At the HSE06 level, Ru2InSn in #123 shows a volume of the conventional unit cell (4 atoms) of 64.48 Å³ and a volume per atom of 16.12 Å³.
At the HSE06+D3 level, caesium platinide in #194 shows a volume of the conventional unit cell of 249.1 Å³ and a number of atoms in the cell of 6.
According to PET-OMat-S (machine-learned potential), Rb2CdHfSe4 in #187 has a volume of the conventional unit cell of 286.0 Å³ and a number of atoms in the cell of 8.
At the PBEsol+D3(BJ) level, Ba3Bi2 in #164 shows a volume of the conventional unit cell of 212.0 Å³ and a number of atoms in the cell of 5.
At the r²SCAN+rVV10 level, AgPdSbSe3 in #19 shows a volume of the conventional unit cell of 566.9 Å³, a number of atoms in the cell of 24 and a volume per atom of 23.62 Å³.
According to r2SCAN, Nb4Ta3Mo2 in #164 has a volume of the conventional unit cell of 156.4 Å³ and a number of atoms in the cell of 9.
At the PBE level, A15 niobium-three-tin in #223 shows a volume of the conventional unit cell of 150.6 Å³ and a number of atoms in the cell of 8.
At the PET-OMAD-S (machine-learned potential) level, Hf2ZrTiNb2N6 in C2 shows a volume of the conventional unit cell (24 atoms) of 260.2 Å³ and a volume per atom of 10.84 Å³.
According to PBE, La2AgCuSb4 in P-4m2 has a volume of the conventional unit cell of 208.6 Å³ and a number of formula units Z of 1.
According to r²SCAN+D3(BJ)-ATM, SrOs2O6 in #162 has a volume of the conventional unit cell (Z = 1) of 123.9 Å³.
According to r2SCAN, FeCo2Ni in #119 has a volume of the conventional unit cell (8 atoms) of 87.43 Å³.
According to PBEsol, SnGeSeTe in #160 has a volume of the conventional unit cell (hexagonal axes) of 314.6 Å³, a number of formula units Z of 3 and a volume per atom of 26.22 Å³.